Computed values

formula & space group & theory & remark & result \\
\hline
HfMoN$_2$ & No. 44 & PET-OMat-S (machine-learned potential) & - & volume of the conventional unit cell 177.3 Å³; number of atoms in the cell 16 \\
Li$_3$BrI$_2$ & No. 44 & MS-PBEl & - & unit cell volume 375.6 Å³; number of atoms in the cell 12 \\
Ti$_8$Ru$_3$Cu$_5$ & No. 99 & DFT-PBEsol & - & volume of the conventional unit cell 224.7 Å³; number of formula units Z 1 \\
BaPtP & No. 198 & PET-OMAD-S (machine-learned potential) & - & cell volume (12 atoms) 275.9 Å³ \\
bismuth orthotantalate & No. 13 & DFT (r2SCAN) & - & cell volume V (Z = 2) 160.0 Å³ \\
tritantalum pentanitride & No. 63 & PET-OMat-S (machine-learned potential) & - & conventional cell volume (32 atoms) 416.4 Å³ \\
MnP-type palladium monogermanide & - & MACE-MPA-0 (a learned potential that was trained on PBE), at its own relaxed structure and not DFT's & - & unit cell volume 131.8 Å³; number of atoms in the cell 8; volume per atom 16.48 Å³ \\
ScInGa2O6 & Cm & MACE-MPA-0 (machine-learned potential) & - & unit-cell volume 249.6 Å³; number of atoms in the cell 20 \\
Fr2Se & Fm-3m & PET-MAD-S 1.6 (machine-learned potential) & - & unit cell volume 603.3 Å³; number of formula units Z 4 \\
Nb$_3$WB$_4$ & No. 38 & DFT (r2SCAN) & - & cell volume 177.6 Å³; number of atoms in the cell 16; volume per atom 11.10 Å³ \\
niobium dioxide fluoride & No. 9 & DFT (r2SCAN) & - & unit cell volume (16 atoms) 237.0 Å³ \\
Y$_5$CuSe$_4$ & No. 12 & DFT (r2SCAN) & - & conventional cell volume (Z = 2) 479.8 Å³; volume per atom 23.99 Å³ \\
ScMn2B4 & Immm & DFT (r2SCAN) & - & cell volume V (Z = 2) 128.7 Å³; volume per atom 9.190 Å³ \\
Gd2Mn2Ni5Cu3 & R3m & DFT (r2SCAN) & - & unit cell volume (hexagonal axes) 508.7 Å³; number of formula units Z 3; volume per atom 14.13 Å³ \\
Rb$_{13}$LiAg$_7$Tb$_7$Cl$_{42}$ & No. 146 & r2SCAN+rVV10 & - & unit cell volume (hexagonal axes, Z = 3) 5977 Å³; volume per atom 28.46 Å³ \\
ordered InP$_{0.5}$As$_{0.5}$ & No. 156 & HISS & - & cell volume V 318.0 Å³; number of atoms in the cell 12 \\
ordered PbS$_{0.5}$Se$_{0.5}$ & No. 31 & DFT-PBEsol & - & unit-cell volume 216.0 Å³; number of atoms in the cell 8; volume per atom 26.99 Å³ \\
ordered Sn$_{0.5}$Ge$_{0.5}$O$_2$ & No. 65 & DFT-PBEsol & - & volume of the conventional unit cell 129.5 Å³; number of atoms in the cell 12 \\
Ag2In5Al & I4/mmm & r2SCAN+SOC & - & conventional cell volume (16 atoms) 354.5 Å³ \\
AuAg$_2$Sb$_2$ & No. 41 & DFT-PBEsol & - & unit cell volume (20 atoms) 440.5 Å³; volume per atom 22.03 Å³ \\
InGa3O6 & Cm & MACE-MPA-0+D3(BJ) (machine-learned potential) & - & unit cell volume 237.6 Å³; number of atoms in the cell 20; volume per atom 11.88 Å³ \\
3R-WS2 & R3m & DFT (LDA) & - & cell volume (hexagonal axes) 153.7 Å³; number of formula units Z 3 \\
Zr$_2$TaGe$_2$ & No. 127 & DFT (r2SCAN) & - & cell volume V 183.6 Å³; number of atoms in the cell 10; volume per atom 18.36 Å³ \\
2H-tungsten(IV) selenide & - & GFN1-xTB (tight binding) & - & cell volume V 113.1 Å³; number of formula units Z 2 \\
HfNbMoN3 & P312 & optB86b-vdW & - & volume of the conventional unit cell 130.8 Å³; number of atoms in the cell 12 \\
cobalt monoboride & No. 187 & DFT (r2SCAN) & - & unit cell volume 16.37 Å³; number of atoms in the cell 2 \\
Ru4ZnGa5 & P4/mmm & hybrid DFT (HSE06) & - & conventional cell volume 137.6 Å³; number of atoms in the cell 10 \\
SrMn$_2$F$_6$ & No. 12 & DFT (r2SCAN) & not the ground state & volume of the conventional unit cell 282.9 Å³; number of atoms in the cell 18 \\
Ti$_2$TaNbO$_8$ & No. 71 & SevenNet-0 (machine-learned potential) & - & volume of the unit cell 275.4 Å³; number of formula units Z 2 \\
CuTiCl$_6$ & No. 113 & r2SCAN+U & - & volume of the conventional unit cell 474.4 Å³; number of formula units Z 2 \\
YIn$_7$Ge$_7$O$_{24}$(CO$_4$) & No. 1 & DFT (r2SCAN) & - & unit cell volume 557.5 Å³; number of atoms in the cell 44 \\
CsYHgSe3 & Cmcm & revPBE+D3 & - & cell volume 735.6 Å³; number of formula units Z 4 \\